DFT results

Task: estimate the r²SCAN result for an isolated La impurity in hexagonal LaAg₃₅ (space group P-6m2).
Answer: enthalpy of solution of the dopant 0.07 eV, dopant solution energy at the solubility limit 1.25 eV and volume change per dopant atom 19.1 Å³